DFT results

## CuGaSnTe$_4$ in I$\bar{4}$, temperature: 600, bands: hse06, carriers: electrons, doping: 19
AMSET without the carriers' screening of phonons (r²SCAN's bands fitted to HSE06's, with spin-orbit coupling) results
electron POP scattering rate at 600 K (undoped crystal): 43.0 per ps
S (AMSET, n$_e$ = 10¹⁹ cm⁻³, T = 600 K): -330 uV/K